Simulation summary

| crystal | symmetry | system | functional | change of the cell's net moment with one He atom added [μB] |
|---|---|---|---|---|
| orthorhombic Sc2ZnN | #63 | He interstitial | r2SCAN meta-GGA | 0.00 |